According to r2SCAN+rVV10, Ag<sub>5</sub>LaTe<sub>4</sub> [Immm, #71] has a computed minimum vertical band gap in the presence of SOC of 0.13 eV.

At the r2SCAN+rVV10 level, TaAlCl8 [Cmcm] shows a computed minimum vertical band gap in the presence of SOC of 2.96 eV.

According to r2SCAN+rVV10, C<sub>14</sub>H<sub>10</sub>Hg<sub>2</sub>S<sub>2</sub> [P-1, #2] has a computed minimum vertical band gap in the presence of SOC of 1.87 eV.

According to r2SCAN+rVV10, CaCl<sub>6</sub>PbZn [P-31c, #163] has a computed minimum vertical band gap in the presence of SOC of 3.45 eV.

At the r2SCAN+rVV10 level, Cl<sub>8</sub>Ge<sub>2</sub>InTl [P-1, #2] shows a computed minimum vertical band gap in the presence of SOC of 3.35 eV.

At the r²SCAN level, AgAsO<sub>6</sub>U [P-1, #2] shows a computed minimum vertical band gap in the presence of SOC of 1.53 eV.